According to r2SCAN0, clathrate-I Ge19Sb4I4 has a net moment of 0.00 μB/formula unit.
At the r²SCAN level, Al3Mo2B10 (R-3m) shows a net moment of 0.00 μB/formula unit.
At the HSE level, YTlSe2 (P-3m1) shows a total magnetic moment per formula unit of 0.00 μB.
At the r²SCAN level, CaRu3B2 (P6/mmm) shows a total spin moment per formula unit of 1.68 μB.
At the r2SCAN+rVV10 level, MgCu2I4 (I-42m) shows a magnetic moment per formula unit of 0.00 μB.
According to r2SCAN+U, ScFeF5 (P21/c) has a magnetic moment per formula unit of 0.00 μB.
According to r2SCAN+U, Li2Mn2O5 (C2/m) (remark: the magnetic order is undecided) has a magnetic moment of 3.00 μB/formula unit.
At the r²SCAN level, MnMgO4 (Cmcm) shows a magnetic moment per formula unit of 1.00 μB.
According to r2SCAN+rVV10, FeGeTe3 (R3m) has a M_tot of 0.00 μB per formula unit.
At the r²SCAN level, pyrochlore In2Mn2O7 shows a M_tot of 6.00 μB per formula unit.
According to r²SCAN, CdGeSb2Te4I2 (P-3m1) has a total magnetic moment per formula unit of 0.00 Bohr magnetons.
At the r²SCAN level, Zn3Cr3O8 (R-3m) shows a total magnetic moment per formula unit of 8.00 μB.